DFT results

At the r2SCAN+rVV10 level, hexagonal CeGdH$_{2}$Br$_{4}$ (#187) shows a volume of 23.6 Å³ per atom.

At the r2SCAN level, FeCo2AlC (P4/mmm) shows a volume of 10.3 Å³ per atom.